DFT results

Q: What does r²SCAN give for Sr2Ni4GeP3 in No. 99?
A: The states at the Fermi level per eV per atom of its element (Sr 4d) is 0.39, the states at the Fermi level per eV per atom of its element (Ni 3d) is 0.71, the states at the Fermi level per eV per atom of its element (Ge 4s) is 0.049, the states at the Fermi level per eV per atom of its element (Ge 4p) is 0.38 and the states at the Fermi level per eV per atom of its element (P 3p) is 0.49.

Task: estimate the r2SCAN+rVV10 result for GaAsS4 in No. 14.
Answer: hole mass (along c) 0.81 m_e, hole mass (along b) 2.3 m_e and hole mass (normal to the bc plane) 28 m_e

Task: estimate the r²SCAN result for GdGaO3 in No. 167.
Answer: quadrupole coupling size (Ga) 5.56 MHz, highest NQR line (Ga) 2.78 MHz, field gradient Vzz (O) 4.92 ×10²¹ V/m², field gradient's asymmetry (O) 0.36, quadrupole coupling size (O) 3.05 MHz and highest NQR line (O) 0.893 MHz

Q: What does r²SCAN give for MgNb2Ru5B2 in P4/mbm?
A: The colour CIELAB (L*) is 80, the colour CIELAB (a*) is -1, the colour CIELAB (b*) is 2 and the colour CIELAB (C*) is 2.

Task: estimate the HSE result for CsAsCl4 in No. 4.
Answer: theoretical band gap 3.72 eV

Q: What does PET-OMAD-S (machine-learned potential) give for β-Nb2C?
A: The volume is 13.8 Å³/atom.

Task: estimate the r²SCAN result for HfZr2Ni2Rh2As4 in No. 6.
Answer: mean Bader charge (Hf) 1.75 e, mean Bader charge (Zr) 1.63 e, mean Bader charge (Ni) -0.22 e, mean Bader charge (Rh) -0.65 e and mean Bader charge (As) -0.81 e

Q: What does r2SCAN+rVV10 give for Li2Ba2AsP in No. 187?
A: The energy above hull is 2 meV/atom, the cohesive energy is 3.53 eV/atom and the density is 4.17 g/cm³.

Q: What does r²SCAN give for Ta3In in No. 123?
A: The interband ε2 (3 eV) is 22 and the interband ε2 (5 eV) is 14.

Task: estimate the r²SCAN result for W2Nb2CN in No. 156.
Answer: density 12.21 g/cm³, mean distance to the nearest neighbour 2.145 Å, lattice constant a 3.100 Å, lattice constant c 9.469 Å and mean distance from the W site to its 3 nearest neighbours 2.135 Å

Q: What does r2SCAN+rVV10 give for the Cu2CdSnTe3S (010) surface in No. 8 (terminated by Cu over 2 Te, from the bulk band edges)?
A: The surface electron affinity is 5.10 eV.

Task: estimate the r²SCAN result for La-site Y in fergusonite LaNbO4 in No. 15 (site fraction 1/4).
Answer: lattice constant a 7.816 Å, lattice constant b 11.39 Å, lattice constant c 5.498 Å, mean distance from the doped site to its 8 nearest neighbours 2.398 Å and change in volume per atom -3.014 %

Q: What does r2SCAN+rVV10 give for NdGa2(0001) grown on zirconium silicon sulfide (001)?
A: The work of separation is 2.06 J/m², the shortest distance across is 2.87 Å and the contact potential is -1.24 eV.

Task: estimate the HSE result for the complex formed by Ga-site Si and a H interstitial defect in β-Ga2O3.
Answer: binding energy (positive if they attract) (Fermi level at the host's own trapped hole's level) -0.30 eV, binding energy (positive if they attract) (Fermi level at mid-gap) -0.30 eV, binding energy (positive if they attract) (Fermi level at the conduction band's bottom) 0.08 eV and binding energy (positive if they attract) (between neutral defects) 0.08 eV

Task: estimate the HSE06+D3 result for PS3F in Pc.
Answer: theoretical smallest direct gap 3.478 eV and hole mass (harmonic mean over directions) 1.415 m_e

Task: estimate the r²SCAN result for ScHf3Ni2 in Pmc21.
Answer: interband ε2 (0.5 eV) 35, interband ε2 (0.75 eV) 36, interband ε2 (1 eV) 36, interband ε2 (1.25 eV) 32, interband ε2 (1.5 eV) 28 and interband ε2 (2 eV) 18

Task: estimate the r²SCAN result for Ti6FeCo in I4/mmm.
Answer: mean interband ε2 from 800 to 2500 nm 39

Q: What does r²SCAN give for MnAu4Zn7 in No. 2?
A: The largest spin moment within a sphere is 3.88 μB.

Q: What does r2SCAN+rVV10 give for ZrHf2SSe5 in No. 156 (under uniaxial strain of -1% in the [11-20] direction) (remark: without LO-TO splitting)?
A: The highest zone-center phonon frequency is 322 cm-1.

Q: What does r²SCAN give for TlYbF3 in Pm-3m (on the lattice of CsYbF3)?
A: The mean distance to the nearest neighbour is 2.396 Å and the mean distance from the Tl site to its 12 nearest neighbours is 3.130 Å.

Q: What does SevenNet-0 (machine-learned potential) give for YSc3Ge4 in No. 8?
A: The transverse speed of sound in a polycrystal is 2.070 km/s and the elastic Debye temperature is 255.0 K.

Task: estimate the r²SCAN result for the MgSc2SnO6 (11-20) surface in No. 146 (terminated by O over 2 O, from the bulk band edges).
Answer: surface electron affinity 3.09 eV

Task: estimate the r2SCAN+rVV10 result for C6H4Cl2O2S in No. 14.
Answer: mean electron effective mass 1.90 m_e

Task: estimate the r2SCAN+rVV10 result for BiS2 in No. 14.
Answer: density 6.40 g/cm³ and cohesive energy 3.22 eV/atom